Computed values

the Fe-Pd-Ni compound Fe$_{2}$PdNi$_{9}$ in No. 65 was studied in MACE-MPA-0 (machine-learned potential), where its unit-cell volume (24 atoms) equals 276.0 Å³ and its volume per atom equals 11.50 Å³.

Mg2Sc2Sn2O9 in P-3 was studied in HSE06, where its unit cell volume (Z = 2) equals 344.1 Å³.

the Ru-Pt compound RuPt in No. 129 was studied in PBEsol, where its volume of the conventional unit cell (Z = 2) equals 56.65 Å³.

Within PET-MAD-S 1.6 (machine-learned potential), La3Bi7 in Cmmm is found to have a unit-cell volume of 636.7 Å³, a number of atoms in the cell of 20 and a volume per atom of 31.83 Å³.

the Pd-Cu-Sn compound PdCuSn$_{6}$ in No. 148 was studied in MACE-MPA-0 (machine-learned potential), where its cell volume V (hexagonal axes, 24 atoms) equals 587.7 Å³.

Within PET-OMat-S (machine-learned potential), Ti3Ni in Pm-3m is found to have a unit cell volume of 61.52 Å³, a number of atoms in the cell of 4 and a volume per atom of 15.38 Å³.

Sr$_{2}$LuNbO$_{6}$ (strontium lutetium niobium oxide) in No. 12 was studied in r²SCAN, where its cell volume V (20 atoms) equals 277.4 Å³.

RbLiCdS$_{2}$ (rubidium lithium cadmium sulfide) in No. 119 was studied in r²SCAN, where its volume of the conventional unit cell (Z = 2) equals 244.1 Å³.

Within r2SCAN+rVV10, Mo$_{3}$Se$_{4}$Te$_{2}$ in No. 164 is found to have a volume of the conventional unit cell (9 atoms) of 200.2 Å³.

Within PBEsol, LuAlN$_{2}$ (lutetium aluminum nitride) in No. 123 is found to have a conventional cell volume (4 atoms) of 44.44 Å³.

Within r2SCAN+rVV10, NbMoTe2I2 in Imm2 is found to have a volume of the conventional unit cell of 677.3 Å³ and a number of atoms in the cell of 24.

Within PBEsol, Ge$_{2}$SnTiO$_{6}$ in No. 123 is found to have a cell volume V (10 atoms) of 120.9 Å³ and a volume per atom of 12.09 Å³.